Calculated properties

| Formula | Space group | Case | Theory | Average κ$_{lat}$ (r2SCAN+U, 300 K) [W/m·K] | κ$_{lat}$ along the lowest-conductivity axis (T = 300 K, BTE, r²SCAN+U) [W/m·K] | Lattice thermal conductivity anisotropy κ$_{max}$/κ$_{min}$ at 300 K (r2SCAN+U, BTE) | r2SCAN+U BTE mode-averaged phonon linewidth normalized by frequency at 300 K [%] | Coherence fraction κ$_{C}$/κ$_{L}$ at 300 K (r2SCAN+U, BTE) [%] |
|---|---|---|---|---|---|---|---|---|
| Li$_{2}$ZnTiO$_{4}$ | I$\bar{4}$2m | temperature: 300 | Boltzmann equation in r2SCAN+U | 19.1 | 12.83 | 1.73 | 0.98 | 1.23 |